Calculated properties

ordered Zr0.5Ti1.5CoNiGe2 [Pm]; HSE; volume of the conventional unit cell 167.8 Å³; number of atoms in the cell 12